When Ta9FeCoS6 (P-6) is calculated with revPBE (remark: doubtful), the unit cell volume (Z = 1) is 311.1 Å³.

When Ge5Si (Imm2) is calculated with HSE06, the cell volume is 268.7 Å³ and the number of atoms in the cell is 12.